We ran r²SCAN+rVV10 on WSeS (tungsten sulfoselenide) in #164 and found that its unit cell volume is 117.8 Å³ and its number of atoms in the cell is 6. When Cd2SSe in #166 is calculated with LDA, the volume of the unit cell (hexagonal axes) is 248.3 Å³ and the number of formula units Z is 3. We ran BLYP+D3(BJ) on Se (selenium) in #166 and found that its cell volume V (hexagonal axes, 6 atoms) is 159.7 Å³. When Sc4As3 in #220 is calculated with r2SCAN, the cell volume (Z = 4) is 547.4 Å³ and the volume per atom is 19.55 Å³.